Calculated properties

Sn$_{3}$GeSi in No. 160, +3.6% shear strain between [1-100] and [0001] by HISS -> computed smallest direct gap 0.262 eV, energy relative to the unstrained cell 4.310 meV/atom, shear stress 1.310 GPa
Ni$_{5}$Cu in No. 38 by r²SCAN -> electrons per atom (filled shells, Ni 3d) 8.8, band centre from the Fermi level (filled shells, Ni 3d) -2.23 eV, electrons per atom (filled shells, Cu 3d) 9.8, band centre from the Fermi level (filled shells, Cu 3d) -3.06 eV
alpha-Al2O3 in R-3c, La on Al's site next to interstitial Cu by HSE (remark: La_Al–Cu_i(+2) is lower with its parts further apart) -> transition level above valence band (+3/+2) 0.94 eV, transition level below conduction band (+3/+2) 7.17 eV, transition level above valence band (+2/+1) 2.69 eV, transition level below conduction band (+2/+1) 5.42 eV
P21/m TaSe3(001) on Pm-3m SrHg(110) by r2SCAN+rVV10 -> work of separation 1.43 J/m², shortest distance across 2.87 Å, contact potential 2.71 eV
GaAl3As4 in P-43m, holes by HSE06 + SOC -> Seebeck coefficient at 600 K (doping 1e+18 per cm³) 593 μV/K, Seebeck coefficient at 600 K (doping 1e+19 per cm³) 396 μV/K, Seebeck coefficient at 600 K (doping 1e+20 per cm³) 214 μV/K, Seebeck coefficient at 600 K (doping 1e+21 per cm³) 87 μV/K
W$_{7}$Mo in No. 229, tungsten vacancy migration, path: the easiest by r2SCAN on a learned potential's paths -> migration barrier 2.07 eV
SrCuScS$_{3}$ in No. 12 by r²SCAN -> electron mass (along b) 0.41 m_e, electron mass (at 2° from c) 0.44 m_e, electron mass (at 2° from the normal to the bc plane) 1.2 m_e
rhombohedral gallium oxide (0001) on top of selenium dioxide (100) by r2SCAN+rVV10 -> work of separation 0.438 J/m², shortest distance across 1.99 Å, interface dipole 1.44 eV
LaAgHg in No. 187 by r²SCAN -> electrons per atom (filled shells, La 5d) 2.5, band centre from the Fermi level (filled shells, La 5d) -1.93 eV, electrons per atom (filled shells, La 4f) 0.2, band centre from the Fermi level (filled shells, La 4f) -1.39 eV, electrons per atom (filled shells, Ag 4d) 9.8, band centre from the Fermi level (filled shells, Ag 4d) -4.87 eV
Ni$_{8}$PtGe$_{2}$ in No. 71 by r²SCAN -> site moments (Pt) 0.08 μB
Fe9CoPt2 in P4/mmm, Al substituting for Fe (site 1 of 4), 1 in 18 by r²SCAN -> substitution energy -0.9 eV
Ba3La4Se9 in R3 by GGA-PBEsol (remark: doubtful) -> hole mass (harmonic mean over directions) 1.803 m_e